First-principles data

Calculations on CoIr7 [Fm-3m] with r2SCAN meta-GGA yield a unit cell volume (Z = 4) of 446.2 Å³.

With N12-SX, we obtain for Na2ZnSnS4 [I-42m] a cell volume (16 atoms) of 395.7 Å³.